## V [Im-3m]
PBEsol results
conventional cell volume: 25.90 Å³
number of atoms in the cell: 2
volume per atom: 12.95 Å³